DFT results

formula, symmetry, case, theory, remark, result
Ta2CO, P3m1, -, DFT (PBEsol), -, θ_D from the mean sound velocity 321.5 K
(100) monoclinic ReO2F3 surface, No. 14, "top layer F, then O", r2SCAN+rVV10, -, out-of-plane displacement of outer fluorine atoms (positive away from the slab centre) 0.01 Å
orthorhombic RuRb2O4, No. 62, -, r2SCAN shifted to the HSE06 gap, -, calculated absorption edge offset above E_g 0.02 eV; threshold energy for direct absorption of 10 per micrometer 2.83 eV; direct optical absorption coefficient α at λ = 589 nm 0.00 per μm; limiting efficiency of a 0.5-micrometre-thick solar cell based on the direct absorption spectrum 5.3 %
rhombohedral CuSr2O2Cl, No. 166, 300 K, DFT (r2SCAN), -, κ_L 4.6 W/(m K); κ_lat without phonon-isotope scattering 4.6 W/(m K); lattice contribution to the thermal conductivity with 100 nm grains 3.5 W/(m K); lattice component of thermal diffusivity 2.7 mm²/s; volumetric specific heat at constant volume 1.71 MJ/(m³ K); heat-capacity-weighted anharmonic linewidth-to-frequency ratio in percent 1.8
rhombohedral Ag5Mg12Sr2, No. 166, -, DFT (r2SCAN), -, average Sr Bader charge 1.28 e; average Mg Bader charge 0.97 e; average Ag Bader charge -2.84 e
monoclinic BeCsH3, No. 12, -, hybrid DFT (HSE06), -, calculated minimum direct energy gap 5.63 eV; calculated E_g (with SOC) 5.20 eV
orthorhombic Ge7As5, No. 55, -, hybrid DFT (HSE06), -, calculated minimum direct energy gap 1.88 eV; calculated E_g (with SOC) 1.73 eV
TaNbP2, Pc, "neutral P interstitial, 32-atom cell, from the pure elements", hybrid DFT (HSE06), doubtful: it includes the strain energy of another functional's geometry, E_form 4.13 eV
In2GaAlSb4, I-4, -, DFT (PBEsol), -, θ_D from the mean sound velocity 227.3 K
orthorhombic MgBa2As2, No. 72, -, r2SCAN+rVV10 and r2SCAN, -, effective longitudinal optical phonon frequency 20 meV
monoclinic C7H11N3O5, No. 4, -, DFT (r2SCAN), -, r2SCAN gap without SOC 4.99 eV
trigonal GaPdLiF6, No. 163, 600 K, DFT (r2SCAN), -, median MFP of heat-carrying phonons 16 nm; median group speed of heat-conducting phonon modes 2.8 km s⁻¹; median phonon scattering time for heat-carrying modes 4.5 ps